At the r2SCAN level, In4GaSb5 in R3m shows a Debye temperature (elastic) of 210.8 K. At the r2SCAN level, NdRuSi3 in I4mm shows an avg. Im ε_inter for λ from 800 to 2500 nm of 27. At the r2SCAN level, Ni7Al in I4/mmm (+0.75% biaxial strain in the (100) plane) shows a lowest optical phonon frequency at Γ (imaginary shown as negative) of 147.9 1/cm. At the HSE12 level, the (11-20) surface of In4AlN2As3 in R3m (5.9 Å film) shows a calculated direct band gap of 1.526 eV. At the r2SCAN level, YHf3BN3 in Pm-3m shows a magnetization M of 0.00 μB/atom. According to PBEsol, Zr6PtZn in Pm-3 has a lowest optical phonon frequency at Γ (imaginary shown as negative) of 94.89 1/cm. According to r2SCAN+SOC, the (101) Pt3Ga surface in I4/mcm (6.7 Å thick film) has a DOS within ~0.2 eV of EF of 0.740 states/eV per atom. At the r2SCAN level, LaFe2B6 in Immm shows a maximum spin moment within an atomic sphere of 1.79 Bohr magnetons.